La2PdGe (P2_1/m, no. 11) by DFT-r2SCAN -> volume of the conventional unit cell 216.1 Å³, number of formula units Z 2, volume per atom 27.01 Å³
Li2PbPAs (P4mm, no. 99) by PET-OMAD-S (machine-learned potential) -> conventional cell volume (Z = 1) 104.9 Å³, volume per atom 20.99 Å³